Computed values

Within HSE06 hybrid DFT, the point defect Si_Y in cubic yttrium oxide [Ia-3] (remark: some electrons of Si_Y(-2) may be the host's own) is found to have a transition level above valence band (-1/-2) of 5.47 eV and a transition level below conduction band (-1/-2) of 0.19 eV.

Within HSE06 hybrid DFT, the (Zn_Ga–As_N) defect complex in gallium nitride (remark: As_N–Zn_Ga can rearrange into a lower defect) is found to have a transition level above valence band (+1/0) of 0.42 eV, a transition level below conduction band (+1/0) of 2.77 eV, a transition level above valence band (0/-1) of 1.45 eV and a transition level below conduction band (0/-1) of 1.74 eV.

Within HSE06 hybrid DFT, the point defect Mg_Cu in hexagonal La3CuSiS7 [P6_3] is found to have a transition level above valence band (+1/0) of 2.61 eV and a transition level below conduction band (+1/0) of 0.06 eV.

P vacancy in MnP4 [Cc] (site 4a at 0.29 0.06 0.52) was studied in r2SCAN with HSE06 band edges (remark: further charges may be stable), where its transition level above valence band (0/-1) equals 1.01 eV, its transition level below conduction band (0/-1) equals 0.71 eV, its transition level above valence band (-1/-2) equals 1.17 eV, its transition level below conduction band (-1/-2) equals 0.55 eV, its transition level above valence band (-2/-3) equals 1.58 eV and its transition level below conduction band (-2/-3) equals 0.14 eV.

The point defect H_i in monoclinic K6Si2O7 [P2_1/c] was studied in DD-RSH-CAM, where its transition level above valence band (+1/-1) equals 5.39 eV and its transition level below conduction band (+1/-1) equals 2.54 eV.

The point defect Co_i in tetragonal zirconia was studied in r2SCAN with HSE06 band edges (remark: further charges may be stable), where its transition level above valence band (+1/0) equals 4.91 eV, its transition level below conduction band (+1/0) equals 0.80 eV, its transition level above valence band (0/-1) equals 5.17 eV and its transition level below conduction band (0/-1) equals 0.54 eV.

The point defect Bi_Se in monoclinic YBiSe3 [P2_1/m] (Wyckoff position 2e at (0.75, 0.25, -0.02)) was studied in r2SCAN+rVV10 with HSE06 band edges (remark: further charges may be stable), where its transition level above valence band (+3/0) equals 0.49 eV, its transition level below conduction band (+3/0) equals 1.43 eV, its transition level above valence band (0/-1) equals 0.77 eV and its transition level below conduction band (0/-1) equals 1.15 eV.

Within HSE06 hybrid DFT, C on N's site in Sr2TaN3 [Cmc21] (site 4a at 0 0.39 0.13) is found to have a transition level above valence band (0/-1) of 1.41 eV and a transition level below conduction band (0/-1) of 1.87 eV.

Within HSE06 hybrid DFT, the point defect Y_Ba in monoclinic barium pentafluoroaluminate [P2_1/c] (Wyckoff position 4e at (0.28, 0.23, 0.02)) is found to have a transition level above valence band (+1/0) of 8.68 eV, a transition level below conduction band (+1/0) of 0.99 eV, a transition level above valence band (0/-1) of 9.38 eV and a transition level below conduction band (0/-1) of 0.29 eV.

Within r2SCAN+rVV10 with HSE06 band edges, the point defect V_Cd in tetragonal Cd2TeSe [P-4m2] (remark: further charges may be stable) is found to have a transition level above valence band (+2/0) of 0.09 eV, a transition level below conduction band (+2/0) of 1.27 eV, a transition level above valence band (0/-2) of 0.64 eV and a transition level below conduction band (0/-2) of 0.72 eV.

Within HSE06 hybrid DFT, the point defect In_Zn in α-zinc metaphosphate (remark: further charges may be stable) is found to have a transition level above valence band (+1/-1) of 5.85 eV and a transition level below conduction band (+1/-1) of 1.23 eV.

Within HSE06 hybrid DFT, Se on Sb's site in ZrRhSb [F-43m] (remark: further charges may be stable) is found to have a transition level above valence band (+1/0) of 1.49 eV and a transition level below conduction band (+1/0) of 0.05 eV.

The point defect N_Ge in orthorhombic Sr3GeO [Pnma] was studied in r2SCAN+rVV10 with HSE06 band edges, where its transition level above valence band (+1/0) equals 0.36 eV and its transition level below conduction band (+1/0) equals 0.37 eV.

The point defect V_Ag in triclinic AgP15 [P-1] was studied in HSE06 hybrid DFT, where its transition level above valence band (0/-1) equals 0.37 eV and its transition level below conduction band (0/-1) equals 1.28 eV.

The point defect H_i in orthorhombic lithium hexafluoroaluminate was studied in HSE06 hybrid DFT, where its transition level above valence band (+1/-1) equals 6.78 eV and its transition level below conduction band (+1/-1) equals 3.92 eV.

Pb on Bi's site in DyBi2O4I [P4/mmm] was studied in DD-RSH-CAM (remark: 4f levels left out), where its transition level above valence band (+1/0) equals 0.09 eV, its transition level below conduction band (+1/0) equals 2.51 eV, its transition level above valence band (0/-1) equals 0.34 eV and its transition level below conduction band (0/-1) equals 2.26 eV.